First-principles data

Crystal	Symmetry	Theory	Result
orthorhombic BeMg11O36Zn24	#42	r2SCANh	unit cell volume (288 atoms) 3326 Å³
tetragonal AlNi4	#123	DFT-r2SCAN	unit cell volume (Z = 4) 217.6 Å³; volume per atom 10.88 Å³
WGeSi	Cmmm	DFT (LDA)	unit cell volume (12 atoms) 166.8 Å³
cubic BaGa3Ir	#221	DFT-r2SCAN	unit cell volume 113.9 Å³; number of atoms in the cell 5